1. trigonal RbScGeBr6 (P312): DFT (PBEsol) Hill shear modulus 4.93 GPa, E_Hill 13.17 GPa, second-order elastic constant C11 27.26 GPa, second-order elastic constant C12 15.50 GPa, second-order elastic constant C13 9.69 GPa, second-order elastic constant C33 11.77 GPa
2. C26H8I2F14N2O4 (P-1): SevenNet-l3i5+D3(BJ) (machine-learned potential) Hill shear modulus 4.37 GPa, E_Hill 11.55 GPa, Poisson's ratio (Voigt–Reuss–Hill average) 0.321
3. Rh5Ni3 (Cmmm): MACE-MPA-0 (machine-learned potential) Hill shear modulus 106.4 GPa, E_Hill 277.0 GPa, Poisson's ratio (Voigt–Reuss–Hill average) 0.301, isotropic aggregate V_P 5.868 km s⁻¹, v_t (polycrystal) 3.129 km s⁻¹, Debye characteristic temperature from elastic data 440.5 K
4. orthorhombic Lu3ScSe3O4 (Amm2): SevenNet-l3i5 (machine-learned potential) Hill shear modulus 38.69 GPa, E_Hill 100.4 GPa, Poisson's ratio (Voigt–Reuss–Hill average) 0.298, isotropic aggregate V_P 4.138 km s⁻¹, v_t (polycrystal) 2.220 km s⁻¹, Debye characteristic temperature from elastic data 288.5 K
5. trigonal Zr3TiV2C6 (P3m1): PET-OMAD-S (machine-learned potential) Hill shear modulus 174.0 GPa, E_Hill 422.8 GPa, second-order elastic constant C11 477.6 GPa, second-order elastic constant C12 130.8 GPa, second-order elastic constant C13 142.8 GPa, second-order elastic constant C33 438.7 GPa
6. trigonal SrMgCu2As2 (P-3m1): PET-MAD-S 1.6 (machine-learned potential) Hill shear modulus 30.41 GPa, E_Hill 77.97 GPa, second-order elastic constant C11 149.2 GPa, second-order elastic constant C12 44.94 GPa, second-order elastic constant C13 35.85 GPa, second-order elastic constant C33 60.62 GPa
7. trigonal Mg2CdHgSe4 (P3m1): MACE-MPA-0 (machine-learned potential) Hill shear modulus 14.67 GPa, E_Hill 39.38 GPa, second-order elastic constant C11 62.29 GPa, second-order elastic constant C12 35.10 GPa, second-order elastic constant C13 27.78 GPa, second-order elastic constant C33 67.53 GPa
8. monoclinic TaNb3P2N2 (Cm): PET-OMAD-S (machine-learned potential) Hill shear modulus 105.1 GPa, E_Hill 271.4 GPa, highest phonon frequency at q = 0 for the cell used in the calculation 544.1 cm^-1, excess enthalpy over a mechanical mixture of Cm TaNb3P4 and Cm TaNb3N4 227.5 meV/atom, Poisson's ratio (Voigt–Reuss–Hill average) 0.291, isotropic aggregate V_P 6.441 km s⁻¹
9. tetragonal Mn3Co (I4/mmm): PET-OMat-S (machine-learned potential) Hill shear modulus 101.7 GPa, E_Hill 237.9 GPa, second-order elastic constant C11 192.4 GPa, second-order elastic constant C12 75.99 GPa, second-order elastic constant C13 89.83 GPa, second-order elastic constant C33 183.9 GPa
10. orthorhombic Sn2LaPt (Cmcm): PET-MAD-S 1.6 (machine-learned potential) Hill shear modulus 19.10 GPa, E_Hill 52.46 GPa, Poisson's ratio (Voigt–Reuss–Hill average) 0.373, isotropic aggregate V_P 3.114 km s⁻¹, v_t (polycrystal) 1.400 km s⁻¹, Debye characteristic temperature from elastic data 162.2 K
11. Nb5V (C2/m): PET-OMAD-S (machine-learned potential) Hill shear modulus 18.29 GPa, E_Hill 52.69 GPa, Poisson's ratio (Voigt–Reuss–Hill average) 0.441, isotropic aggregate V_P 4.513 km s⁻¹, v_t (polycrystal) 1.468 km s⁻¹, Debye characteristic temperature from elastic data 194.2 K
12. AgAlHfSe4 (I-4): PET-OMAD-S (machine-learned potential) Hill shear modulus 10.49 GPa, E_Hill 27.83 GPa, second-order elastic constant C11 35.53 GPa, second-order elastic constant C12 15.92 GPa, second-order elastic constant C13 25.37 GPa, second-order elastic constant C33 44.02 GPa